Calculated properties

Crystal  Symmetry  Theory  Result
V$_{2}$O$_{3}$(SO$_{4}$)$_{2}$  No. 14  hybrid DFT (HSE06)  theoretical direct gap E$_{g}$^dir 3.82 eV; theoretical E$_{gap}$ with SO coupling 3.82 eV
B$_{3}$P$_{3}$N$_{8}$  No. 159  hybrid DFT (HSE06)  theoretical direct gap E$_{g}$^dir 3.21 eV; calculated density 3.41 g/cc; energy relative to the most stable decomposition products 137 meV/atom